Simulation summary

Q: What does r²SCAN give for tetragonal Pt4NiSr2Sb3 [P-4m2, No. 115]?
A: The magnitude of m_s(Ni) with SOC is 0.90 μ_B and the net spin magnetic moment including spin–orbit interaction is 0.92 μB per formula unit.

Task: estimate the r²SCAN+rVV10 shifted to the HSE06 gap result for rhombohedral PaOI [R-3m, No. 166].
Answer: ordinary index n_o at 589 nm (E ⊥ c) 2.81 and refractive index at 589 nm for light polarized along c 1.60

Task: estimate the LAK result for trigonal Sn4Pb2Se5Te [P3m1, No. 156].
Answer: calculated energy band gap 0.41 eV

Q: What does HSE06+D3 give for B1 ZnSe?
A: The magnetic moment is 0.00 μB/atom.

Task: estimate the r²SCAN-L result for hexagonal Fe6BGe2 [P-62m, No. 189].
Answer: magnetic moment 1.45 μB/atom

Q: What does r²SCAN with HSE06 band edges give for crystalline Ru3Sc on amorphous Al2O3 with 2 O/nm² between them (remark: a learned potential made the glass; doubtful)?
A: The barrier height Φ_Bp is 4.40 eV.

Task: estimate the vdW-DF3-opt2 result for Sc-site Hf in orthorhombic Al2Cu4TiSc [Fddd, No. 70] (1 in 4).
Answer: DOS within ~0.4 eV of E_F 0.344 states/eV per atom

Task: estimate the HSE06 + SOC result for SnGeSi2 [I-42d].
Answer: 600 K conductivity-to-relaxation-time ratio (undoped) 0.00051 ×10¹⁸ per Ω m s and 900 K conductivity-to-relaxation-time ratio (undoped) 0.026 ×10¹⁸ per Ω m s

Q: What does HSEsol give for Cs2W3O9(TeO3) [P63]?
A: The calculated energy band gap is 4.07 eV.

Task: estimate the WC result for orthorhombic Mg2BaS3 [Immm, No. 71] (remark: doubtful: it includes the strain energy of another functional's geometry).
Answer: ΔE_f -1.69 eV per atom

Task: estimate the HSE06 + SOC result for conduction electrons in orthorhombic ZnBa2Sb2 [Ibam, No. 72].
Answer: thermoelectric power (TEP) at 300 K with doping of 1e+18 per cubic centimetre -494 μV K⁻¹, thermoelectric power (TEP) at 300 K with doping of 1e+19 per cubic centimetre -302 μV K⁻¹, thermoelectric power (TEP) at 300 K with doping of 1e+20 per cubic centimetre -139 μV K⁻¹ and thermoelectric power (TEP) at 300 K with doping of 1e+21 per cubic centimetre -43 μV K⁻¹

Task: estimate the r²SCAN + SOC result for rhombohedral SnP2Se3S3 [R3, No. 146] (remark: The undoped crystal's own electrons and holes change the coefficient by 10 μV/K or more up to 10¹⁸ per cm³ at 900 K, and the second set's often at heavier doping and lower temperature too. Those values hang on the gap, and on giving electrons and holes the same relaxation time. r2SCAN usually makes a gap too narrow. HSE06 gives these bands a gap of 1.51 eV).
Answer: undoped thermopower at 600 K with ∇T along a -194 μV K⁻¹, undoped thermopower at 900 K with ∇T along a -82 μV K⁻¹, thermoelectric power of the undoped crystal parallel to the c axis at 600 K -874 μV K⁻¹ and thermoelectric power of the undoped crystal parallel to the c axis at 900 K -585 μV K⁻¹